Calculated properties

Crystal, Space group, Case, Functional, Remark, Result
InLa2Rb3O6, "C2/m, monoclinic", -, DFT (r2SCAN), -, "electrons per atom (filled shells, In 5s) 0.6; band centre from the valence band top (filled shells, In 5s) -4.03 eV; electrons per atom (filled shells, In 5p) 0.7; band centre from the valence band top (filled shells, In 5p) -2.14 eV; electrons per atom (filled shells, O 2p) 5.0; band centre from the valence band top (filled shells, O 2p) -0.97 eV"
BaFe2IrO6(O2), C2/m, -, r2SCAN+U, -, net moment 0.0 μB/atom
Y2Cl3, "C2/m, monoclinic", p-type carriers, r2SCAN with spin–orbit coupling, "The undoped crystal's own electrons and holes change the coefficient by 10 μV/K or more up to 10¹⁸ per cm³ at 600 K and up to 10²⁰ at 900 K, and the second set's often at heavier doping and lower temperature too. Those values, of which some even have their sign reversed, hang on the gap, and on giving electrons and holes the same relaxation time. r2SCAN usually makes a gap too narrow. HSE06 gives these bands a gap of 1.22 eV", highest power factor over relaxation time (300 K) 9.5 ×10¹⁰ W/(m K² s); highest power factor over relaxation time (600 K) 8.7 ×10¹⁰ W/(m K² s); highest power factor over relaxation time (900 K) 7.1 ×10¹⁰ W/(m K² s)
C12H22N4, "P-1, triclinic", -, r2SCAN+rVV10, -, mean electron mass 2.90 m_e
P3121 BeF2(10-11) on Fm-3m NaBr(100), -, -, r2SCAN+rVV10, -, work of separation 0.564 J/m²; shortest distance across 2.12 Å
SnCuLa3S7, "P63, hexagonal", "neutral vacancy on the S sublattice, Wyckoff position 6c at (0.09, 0.57, 0.26), S-rich limit", DFT (r2SCAN), -, unrelaxed formation energy 2.48 eV; change of net moment 0.0 μB
Al3La4, "P6/mmm, hexagonal", "wavelength: 350, thickness: 10", DFT-PBEsol, -, least plasma energy over polarisations 3.09 eV; ratio of the second-greatest to the greatest of the three principal plasma energies 1; reflectance at 350 nm 63 %; plasmonic quality −ε1/ε2 at 350 nm 0.93; lightness L* 88; redness a* -1
Zn12Sc, "I4/mmm, tetragonal", -, DFT (r2SCAN), -, percent change of axes for 1 percent of volume (a) 0.29; percent change of axes for 1 percent of volume (c) 0.42
Zn2HfO4, C2/m, -, hybrid DFT (HSE06), without LO-TO splitting, top optical phonon 740 cm-1
CaMgIr, Pnma, -, DFT (r2SCAN), "metallic, and in good metals electrons carry most of the heat", bulk over shear modulus 2.03; longitudinal sound speed 4.22 km/s; transverse sound speed 2.30 km/s; mean sound speed 2.57 km/s; Debye temperature 278 K; minimum lattice thermal conductivity 0.65 W/(m K)
U2SrK2O7, "I4/mmm, tetragonal", -, hybrid DFT (HSE06), -, calculated least direct gap 3.80 eV
(11-21)-oriented Zr2Ge surface, "P-62m, hexagonal", -, DFT (r2SCAN), -, surface energy 1.8 J/m2
VAlY3S7, "P63, hexagonal", -, r2SCAN and HSE06, signs depend on the cell's orientation, piezoelectric strain coefficient (d14) 0.6 pC/N; piezoelectric strain coefficient (d15) 2.4 pC/N; piezoelectric strain coefficient (d31) 1.5 pC/N; piezoelectric strain coefficient (d33) -8.1 pC/N
C2/m NbSb2(20-1) on I41/a BaMoO4(101), -, -, r2SCAN+rVV10, this method failed a lab check: work of separation, work of separation 0.340 J/m²
SnCaK2O4, "P2/m, monoclinic", "neutral vacancy on the Sn sublattice, 32-atom supercell", r2SCAN+D3(BJ), -, calculated widest gap near the Fermi level 2.568 eV; calculated gap between filled and empty levels 0.000 eV
NbYbO4, "C2/c, monoclinic", -, r2SCAN and HSE06, -, electronic permittivity 4.38; ionic permittivity 14.8; refractive index 2.09; birefringence 0.098; reflectance below the gap 0.125; electronic polarisability 9.03 Å³ per formula unit
Pt2Ni5, "C2/c, monoclinic", -, DFT (r2SCAN), -, site moments (Pt) 0.35 μB
monoclinic HfO2, "P21/c, monoclinic", complex of an interstitial F atom and Si replacing Hf, hybrid DFT (HSE06), the host may rearrange around Si_Hf–F_i(0); Si_Hf–F_i can rearrange into a lower defect, metastable transition level above valence band (+1/0) 0.15 eV; metastable transition level below conduction band (+1/0) 5.53 eV
Na4Al3Ge3O14N, "P-4, tetragonal", -, hybrid DFT (HSE06), -, calculated least direct gap 4.96 eV; calculated band gap with spin-orbit coupling 4.96 eV
"crystalline PtW/amorphous ZrO2 stack, interfacial oxygen 2 nm⁻²", -, -, r2SCAN with HSE06 band edges, a learned potential made the glass; doubtful, hole barrier 3.258 eV
Mg2SnO4, Pbam, -, mBJ, -, calculated band gap 4.8 eV
PtS6Cl2, "P-1, triclinic", -, r2SCAN+rVV10, -, mean Bader basin volume (Pt) 20.7 Å³; mean Bader basin volume (S) 21.8 Å³; mean Bader basin volume (Cl) 27.2 Å³
Ag2Mg3, "I4/mmm, tetragonal", -, DFT (r2SCAN), "metallic, and in good metals electrons carry most of the heat", bulk over shear modulus 1.97; longitudinal sound speed 4.47 km/s; transverse sound speed 2.46 km/s; mean sound speed 2.74 km/s; Debye temperature 307 K; minimum lattice thermal conductivity 0.74 W/(m K)
MgMnHfSe4, Imma, -, DFT (r2SCAN), -, largest spin moment within a sphere 4.39 μB; best other order less best altermagnet -8.5 meV per magnetic atom
Mn2Li14Se9, "P-3, trigonal", -, DFT (r2SCAN), -, net moment 0.0 μB/atom
Mn5(SO3)2(SO4)(OH)4·2H2O, "P21/m, monoclinic", -, hybrid DFT (HSE06), -, calculated band gap 4.8 eV
Zr3Ca4BaRb6O14, "C2, monoclinic", -, DFT (r2SCAN), -, net moment 0.0 μB/atom
Cu3Pd3B, "Fd-3m, cubic", -, DFT (r2SCAN), -, energy of formation -0.2 eV/atom
PbZnKRb, "Amm2, orthorhombic", -, DFT (r2SCAN), -, mean Bader basin volume (Rb) 33.7 Å³; mean Bader basin volume (K) 27.4 Å³; mean Bader basin volume (Zn) 34.8 Å³; mean Bader basin volume (Pb) 58.6 Å³
InMgFrF6, "Imma, orthorhombic", -, DFT (r2SCAN), -, energy of formation -3.2 eV/atom
Rb3N2F9, "P321, trigonal", -, r2SCAN+rVV10, -, mean electron mass 2.90 m_e
CaRh3B2, P6/mmm, at 300 K, DFT (r2SCAN), -, cubic forces at classical thermal displacements percent of harmonic 15; four phonon percent of heat carrying phonons scattering 12; tunnelling percent of conductivity 1